First-principles data

monoclinic HfO2 (space group P21/c), F on O's site next to Nb on Hf's site; r²SCAN; metastable acceptor level (−/0) above E_v: 4.72 eV; metastable double acceptor level (2−/−) above E_v: 4.82 eV
sinoite (Si2N2O), Vac_N defect; r²SCAN (remark: v_N(+3) can rearrange into a lower defect; v_N can rearrange into a lower defect); metastable triple donor level (2+/3+) above E_v: 0.02 eV
HfSiO4 (space group I41/amd), vacancy of O next to interstitial H; r²SCAN (remark: the atom fills the vacancy); metastable double donor level (+/2+) above E_v: -0.28 eV; metastable donor level (0/+) above E_v: 5.10 eV
ZnTe (space group F-43m), vacancy of Te next to interstitial H; HSE (remark: the host may rearrange around v_Te–H_i(-1); v_Te–H_i can rearrange into a lower defect); metastable acceptor level (−/0) above E_v: 0.90 eV; metastable acceptor level (−/0) below E_c: 1.34 eV